{"compound": "orthorhombic PdNa2S2", "space_group": "Cmc21", "method": "optB86b-vdW", "net moment per formula unit [μB]": 0.00}
{"compound": "double perovskite ReNiSr2O6", "method": "r2SCAN+U", "remark": "the magnetic order is undecided", "net moment per formula unit [μB]": 3.0}
{"compound": "cubic Ga2MoNaF6", "space_group": "Fm-3m", "method": "MVS", "remark": "another spin order may be lower", "net moment per formula unit [μB]": 3.0}
{"compound": "orthorhombic Ti3Fe8O16", "space_group": "Cmc21", "method": "r2SCAN+U", "net moment per formula unit [μB]": 18.00}